First-principles data

Calculations on CsCoNpS3 in Cmcm, orthorhombic with r2SCAN+rVV10 yield a convex hull distance ΔE_hull of 0.0 meV atom⁻¹, an E_coh of 4.82 eV atom⁻¹, a density ρ of 5.60 g/cm³ and a SOC-corrected formation energy of -1.487 eV atom⁻¹.
Calculations on Ac4O2S3F2 in P-3m1, trigonal with r²SCAN yield a convex hull distance ΔE_hull of 11 meV atom⁻¹, an E_coh of 6.22 eV atom⁻¹, a density ρ of 7.42 g/cm³ and a SOC-corrected formation energy of -3.451 eV atom⁻¹.
Calculations on Hf2TiS6 in C2/m, monoclinic with r2SCAN+rVV10 yield a convex hull distance ΔE_hull of 14 meV atom⁻¹, an E_coh of 5.78 eV atom⁻¹, a density ρ of 5.15 g/cm³ and a SOC-corrected formation energy of -1.693 eV atom⁻¹.
With r2SCAN+U, we obtain for FeV3O8 in Cm, monoclinic a convex hull distance ΔE_hull of 25 meV atom⁻¹ and a density ρ of 4.04 g/cm³.
With r²SCAN, we obtain for FrTa(PO4)2 in C2/m, monoclinic a convex hull distance ΔE_hull of 0.0 meV atom⁻¹, a density ρ of 4.73 g/cm³ and a SOC-corrected formation energy of -2.673 eV atom⁻¹.
With r²SCAN, we obtain for FrVN2 in Fd-3m, cubic a convex hull distance ΔE_hull of 0.0 meV atom⁻¹, a density ρ of 6.83 g/cm³ and a SOC-corrected formation energy of -0.891 eV atom⁻¹.
With r²SCAN, we obtain for RbTlMgF6 in Imma, orthorhombic a convex hull distance ΔE_hull of 28 meV atom⁻¹, an E_coh of 3.94 eV atom⁻¹, a density ρ of 4.59 g/cm³ and a SOC-corrected formation energy of -2.835 eV atom⁻¹.
With r²SCAN, we obtain for Fr4Be3O5 in C2/c, monoclinic a convex hull distance ΔE_hull of 18 meV atom⁻¹, a density ρ of 6.96 g/cm³ and a SOC-corrected formation energy of -2.053 eV atom⁻¹.
Calculations on K2CoNpO6 in I4/mmm with r2SCAN+U yield a convex hull distance ΔE_hull of 102 meV atom⁻¹, a density ρ of 5.44 g/cm³ and a SOC-corrected formation energy of -2.208 eV atom⁻¹.
Calculations on BaFe2F7 in P2_1/c, monoclinic with r2SCAN+U yield a convex hull distance ΔE_hull of 0.0 meV atom⁻¹ and a density ρ of 4.65 g/cm³.
Calculations on CmSeBr in P21/c with r2SCAN+rVV10 yield a convex hull distance ΔE_hull of 16 meV atom⁻¹, an E_coh of 4.82 eV atom⁻¹, a density ρ of 7.65 g/cm³, a total magnetic moment of 0.00 μB per formula unit and a SOC-corrected formation energy of -2.020 eV atom⁻¹.
Calculations on HgBeS2 in I-42d with r²SCAN yield a convex hull distance ΔE_hull of 45 meV atom⁻¹, an E_coh of 3.23 eV atom⁻¹, a density ρ of 5.92 g/cm³ and a SOC-corrected formation energy of -0.694 eV atom⁻¹.
Calculations on Cs3Y3ThTe8 in R-3m, rhombohedral with r2SCAN+rVV10 yield a convex hull distance ΔE_hull of 2 meV atom⁻¹, an E_coh of 4.40 eV atom⁻¹, a density ρ of 5.13 g/cm³ and a SOC-corrected formation energy of -1.616 eV atom⁻¹.
With r2SCAN+U, we obtain for Rb2KMoF6 in Fm-3m a convex hull distance ΔE_hull of 12 meV atom⁻¹ and a density ρ of 3.72 g/cm³. Measurements on it find a density of 3.92 g/cm³ (elpasolite, powder).
Calculations on LiAcTh2N4 in Cmcm, orthorhombic with r²SCAN yield a convex hull distance ΔE_hull of 0.0 meV atom⁻¹, an E_coh of 6.08 eV atom⁻¹, a density ρ of 9.47 g/cm³ and a SOC-corrected formation energy of -1.559 eV atom⁻¹.
With r2SCAN+rVV10, we obtain for Cs2Rb3KH6 in C2/m, monoclinic a convex hull distance ΔE_hull of 13 meV atom⁻¹, an E_coh of 1.86 eV atom⁻¹ and a density ρ of 2.88 g/cm³.
Calculations on β-Cu2P2O7 in C2/m, monoclinic with r2SCAN+U yield a convex hull distance ΔE_hull of 0.0 meV atom⁻¹ and a density ρ of 4.14 g/cm³. In experiments on Cu2P2O7 (C2/c), the density is 4.15 g/cm³.
With r²SCAN, we obtain for Li2PaNpO6 in R-3, rhombohedral a convex hull distance ΔE_hull of 68 meV atom⁻¹, an E_coh of 6.26 eV atom⁻¹, a density ρ of 7.43 g/cm³ and a SOC-corrected formation energy of -3.173 eV atom⁻¹.
With r2SCAN+U+rVV10, we obtain for RbKNiBr4 in P21/m a convex hull distance ΔE_hull of 52 meV atom⁻¹ and a density ρ of 3.67 g/cm³.
With r2SCAN+U, we obtain for Li3CuB3O7 in P-1, triclinic a convex hull distance ΔE_hull of 24 meV atom⁻¹ and a density ρ of 2.82 g/cm³.
Calculations on TaP2NCl12 in C2/c, monoclinic with r2SCAN+rVV10 yield a convex hull distance ΔE_hull of 0.0 meV atom⁻¹, an E_coh of 3.43 eV atom⁻¹, a density ρ of 2.77 g/cm³ and a SOC-corrected formation energy of -1.176 eV atom⁻¹.
Calculations on C24H10Cl4N2 in C2/c, monoclinic with r2SCAN+rVV10 yield a convex hull distance ΔE_hull of 323 meV atom⁻¹, an E_coh of 5.53 eV atom⁻¹ and a density ρ of 1.68 g/cm³.
Calculations on PbRuTeO6 in P312, trigonal with r²SCAN yield a convex hull distance ΔE_hull of 5 meV atom⁻¹, an E_coh of 4.35 eV atom⁻¹, a density ρ of 6.88 g/cm³ and a SOC-corrected formation energy of -1.141 eV atom⁻¹.
With r2SCAN+rVV10, we obtain for Rb2PbS2 in P2_1/c, monoclinic a convex hull distance ΔE_hull of 10 meV atom⁻¹, an E_coh of 3.23 eV atom⁻¹, a density ρ of 4.25 g/cm³ and a SOC-corrected formation energy of -1.023 eV atom⁻¹.
With r²SCAN, we obtain for RbCrS2 in R-3m a convex hull distance ΔE_hull of 0.0 meV atom⁻¹, an E_coh of 3.75 eV atom⁻¹ and a density ρ of 3.87 g/cm³.
With r2SCAN+rVV10, we obtain for Na2TlAg3Cl6 in C2/m, monoclinic a convex hull distance ΔE_hull of 41 meV atom⁻¹, an E_coh of 3.05 eV atom⁻¹, a density ρ of 4.76 g/cm³ and a SOC-corrected formation energy of -1.200 eV atom⁻¹.
With r2SCAN+U, we obtain for Pb3Fe2(PO4)4 in P21/c a convex hull distance ΔE_hull of 0.0 meV atom⁻¹, a density ρ of 5.39 g/cm³ and a SOC-corrected formation energy of -2.161 eV atom⁻¹.
With r2SCAN+rVV10, we obtain for Fr2PdH4 in P4_2/mnm, tetragonal a convex hull distance ΔE_hull of 0.0 meV atom⁻¹, a density ρ of 5.33 g/cm³ and a SOC-corrected formation energy of -0.313 eV atom⁻¹.
With r²SCAN, we obtain for InAlF4 in C2/c, monoclinic a convex hull distance ΔE_hull of 22 meV atom⁻¹, an E_coh of 4.77 eV atom⁻¹ and a density ρ of 4.50 g/cm³.
Calculations on KNa2PSe4 in P-42_1c, tetragonal with r2SCAN+rVV10 yield a convex hull distance ΔE_hull of 0.0 meV atom⁻¹, an E_coh of 3.15 eV atom⁻¹ and a density ρ of 3.50 g/cm³.
Calculations on Cu3PdCl8 in C2/m with r2SCAN+rVV10 yield a convex hull distance ΔE_hull of 15 meV atom⁻¹, an E_coh of 3.04 eV atom⁻¹ and a density ρ of 3.66 g/cm³.
Calculations on GdYF6 in P-6, hexagonal with r²SCAN yield a convex hull distance ΔE_hull of 21 meV atom⁻¹, an E_coh of 6.11 eV atom⁻¹ and a density ρ of 5.44 g/cm³.